DFT results

Ziman's formula (on r2SCAN's electron-phonon coupling, with PBEsol's spin-orbit correction) gives orthorhombic Mg₅Tl₃ (Cmmm) a temperature coefficient of the phonon-limited resistivity at 300 K (r2SCAN, with any spin-orbit correction) of 0.346 % per K.